We ran DFT-r2SCAN on BaZn2O3(011) surface [#71] (terminated by a half-occupied layer of Ba over O) and found that its theoretical band gap at the surface is 2.11 eV.